Calculated properties

Task: estimate the r²SCAN result for Sr<sub>6</sub>La<sub>2</sub>Al<sub>5</sub>Ta<sub>3</sub>O<sub>24</sub> [R-3m].
Answer: in-plane (ab) hole effective mass 1.9 m_0